Computed values

W₂MoS₆ (No. 8), -1.2% equibiaxial strain in (001)
functional: r2SCAN+D3(BJ)
d_max from S to its first coordination shell: 2.412 Å
strain along the (001) plane normal: 0.330 %